BeLi2MgN2 (R3m, No. 160) by r²SCAN → electron band mass 0.38 m_e
AuBiO2 (P21/m, No. 11) by rev-vdW-DF2 → electron band mass 0.30 m_e
NaCoBr3 (Ama2) by r2SCAN+U+rVV10 → electron band mass 16.00 m_e
LuTaO4 (lutetium tantalate) (Cmc21, No. 36) by LDA → electron band mass 1.66 m_e
Br2I2Nb (Immm, No. 71) by r2SCAN+rVV10 → electron band mass 2.00 m_e
AlCaIrTi (F-43m, No. 216) by mBJ+SOC (remark: doubtful) → electron band mass 1.14 m_e
Zn2SiO4 (I-42m) by LDA → electron band mass 0.35 m_e
La2S6TbTl3 (C2/m, No. 12) by r2SCAN+rVV10 → electron band mass 1.20 m_e